Calculated properties

Ge₃SnO₈ (space group Pmmm)
functional: rigid-ion Morse (force field)
unit cell volume (12 atoms): 120.4 Å³
volume per atom: 10.03 Å³

Cu₂AgSn (space group Fm3̄m)
functional: MACE-MPA-0 (machine-learned potential)
unit cell volume: 257.4 Å³
number of atoms in the cell: 16

PbLu₂O₄ (space group Cmcm)
functional: r²SCAN+rVV10
unit cell volume: 400.5 Å³
number of formula units Z: 4

C6H6Br2As2O (space group P-1)
functional: r²SCAN+D3(BJ)
unit cell volume (34 atoms): 506.8 Å³
volume per atom: 14.91 Å³

Sb2O3(TeO3) (space group P21)
functional: r2SCAN meta-GGA
unit cell volume (18 atoms): 272.3 Å³

Ti₃Rh₄Ni (space group P4/mmm)
functional: DFT (PBEsol)
unit cell volume (8 atoms): 110.5 Å³

Y2NiPt3Al2 (space group P3m1)
functional: r2SCAN meta-GGA
unit cell volume (8 atoms): 145.4 Å³

lithium ditungstate (space group P1̄)
functional: HSE06 hybrid DFT
unit cell volume (Z = 2): 273.9 Å³
volume per atom: 12.45 Å³